{"formula": "Ti3Ta2NbC6", "sg": "P2/m", "xc": "DFT (PBEsol)", "conventional cell volume (12 atoms) [Å³]": 125.4}
{"formula": "Ca3Tl2Pb7H4", "sg": "P4/mmm", "xc": "r2SCAN+rVV10", "conventional cell volume (16 atoms) [Å³]": 380.0, "volume per atom [Å³]": 23.75}
{"formula": "Pd3Zn2In", "sg": "P4/mmm", "xc": "PET-MAD-S 1.6 (machine-learned potential)", "conventional cell volume (Z = 1) [Å³]": 90.72, "volume per atom [Å³]": 15.12}
{"formula": "ordered ScIn0.5Ga0.5S3", "sg": "R3", "xc": "DFT (PBEsol)", "conventional cell volume (hexagonal axes, 30 atoms) [Å³]": 612.2}
{"formula": "RuTa2O6", "sg": "P42/mnm", "xc": "r2SCAN meta-GGA", "conventional cell volume (18 atoms) [Å³]": 207.4, "volume per atom [Å³]": 11.52}
{"formula": "Mn3In2Al", "sg": "P2/m", "xc": "MACE-MPA-0 (machine-learned potential)", "conventional cell volume (Z = 1) [Å³]": 97.20}
{"formula": "InGa2As3", "sg": "Cm", "xc": "GFN1-xTB (tight binding)", "conventional cell volume [Å³]": 294.7, "number of formula units Z": 2}
{"formula": "Nb2VMo", "sg": "C2", "xc": "DFT (PBEsol)", "conventional cell volume [Å³]": 126.7, "number of atoms in the cell": 8, "volume per atom [Å³]": 15.83}